DFT results

| compound | symmetry | theory | result |
|---|---|---|---|
| Ca₂Ba | #227 | r²SCAN | volume of the unit cell 1280 Å³; number of formula units Z 8; volume per atom 53.34 Å³ |
| CuIrRb₃CsC₄ | #156 | PET-OMat-S (machine-learned potential) | unit cell volume (Z = 1) 272.0 Å³ |
| Ta2PdSb3 | P-4m2 | BLYP | unit-cell volume 132.5 Å³; number of atoms in the cell 6 |
| AlY₅Te₄ | #12 | r²SCAN | volume of the unit cell (20 atoms) 585.2 Å³ |
| V₂NbB₆ | #191 | r²SCAN | unit cell volume 74.25 Å³; number of atoms in the cell 9; volume per atom 8.250 Å³ |
| Al₂MgTe₄ | #166 | r2SCAN+rVV10 | unit cell volume (hexagonal axes) 649.9 Å³; number of atoms in the cell 21 |
| TaTiSi | #46 | r²SCAN | unit cell volume (Z = 4) 188.1 Å³ |
| Sn₂Au₂CuAg | #67 | PBEsol | cell volume V (24 atoms) 451.1 Å³ |
| 1T-NbSe2 | P-3m1 | vdW-DF-cx | unit cell volume (3 atoms) 63.15 Å³ |
| HfBa₂O₄ | #139 | PBEsol | unit cell volume (Z = 2) 229.3 Å³ |
| Al₂GeS | #122 | r2SCAN+rVV10 | cell volume 347.5 Å³; number of atoms in the cell 16; volume per atom 21.72 Å³ |
| BiPd₂Ca₂ | #127 | r²SCAN | cell volume 231.0 Å³; number of atoms in the cell 10 |
| β′-ZnAg | #221 | PET-OMat-S (machine-learned potential) | unit cell volume (2 atoms) 32.29 Å³; volume per atom 16.15 Å³ |
| PtRh₂V | #40 | r2SCAN+D3(BJ)-ATM+SOC | cell volume V 219.3 Å³; number of atoms in the cell 16; volume per atom 13.71 Å³ |
| Au₁₇Ag₆Ni | #71 | r²SCAN | unit-cell volume (48 atoms) 823.7 Å³; volume per atom 17.16 Å³ |
| Nb₃Ti₂HfCN₅ | #8 | PBEsol | cell volume V (24 atoms) 249.7 Å³; volume per atom 10.40 Å³ |
| Ir3Se2Te4 | C2/m | N12 | unit cell volume (18 atoms) 396.1 Å³; volume per atom 22.01 Å³ |
| Na₂GeMoN₄ | #82 | HSE06 | volume of the conventional unit cell 226.4 Å³; number of formula units Z 2 |
| Ag2CuSnSe4 | I-42m | PBEsol | volume of the conventional unit cell 394.7 Å³; number of atoms in the cell 16; volume per atom 24.67 Å³ |
| RhNb₈ | #139 | r2SCAN+D3(BJ) | unit cell volume (Z = 2) 309.0 Å³ |
| Pt3TeSe5 | P3m1 | r2SCAN+D3(BJ) | cell volume V 192.9 Å³; number of atoms in the cell 9; volume per atom 21.43 Å³ |
| In₃GaZn₂O₈ | #166 | r²SCAN | volume of the unit cell (hexagonal axes, 42 atoms) 511.6 Å³ |
| Bi₂K₃Br₉ | #150 | r2SCAN+rVV10 | volume of the unit cell (Z = 1) 521.5 Å³ |
| AuK₂CsO₂ | #58 | r²SCAN | volume of the unit cell (Z = 2) 294.8 Å³; volume per atom 24.57 Å³ |